- O40SeSr16W7 (Pm): r2SCANh volume of the unit cell (Z = 1) 863.4 Å³
- FeGe3Ir4La2 (P-4m2): PET-OMat-S (machine-learned potential) (remark: not the ground state) volume of the unit cell 187.2 Å³, number of formula units Z 1
- CrO4Ru (P21/c): r2SCAN+U volume of the unit cell 123.0 Å³, number of formula units Z 2
- MgAl2Si6O16 (P1): DFT (r2SCAN) volume of the unit cell (25 atoms) 371.0 Å³